[r²SCAN] antimony replacing silicon at the interface between TiSi(101) and Si(001), 1.69×10¹⁴/cm² (remark: a nearly equal site gives another shift; an idealized interface; this method failed its lab check): ΔE (substituting for Si in bulk TiSi, relative to the main interface site) = 1.34 eV
[r²SCAN] Sb_As substitutional defect at the interface between Pt(001) and GaAs(001), 1.56×10¹⁴/cm² (remark: an idealized interface; this method failed its lab check on Si and Ge): ΔE (substituting for As in bulk GaAs, relative to the main interface site) = 0.33 eV, ΔE vs. main interface site (As site, GaAs atomic layer 8) = 0.33 eV, total energy with the impurity replacing As in the fourth atomic layer of GaAs minus that with it at the main interface site = 0.29 eV, energy change on moving the impurity from the main interface site to the As site in the second atomic layer of GaAs = 0.00 eV
[r²SCAN] Be_Ga substitutional defect at the interface between Au(001) and GaAs(001), 1.56×10¹⁴/cm² (remark: a nearly equal site gives another shift; an idealized interface; this method failed its lab check on Si and Ge): ΔE (substituting for Ga in bulk GaAs, relative to the main interface site) = 0.39 eV, energy for Ga-site substitution in the seventh GaAs atomic plane with respect to the main interfacial site = 0.27 eV, energy on the Ga site in the third GaAs atomic layer relative to the main interface site = 0.00 eV, ΔE vs. main interface site (Ga site, GaAs atomic layer 1) = 0.03 eV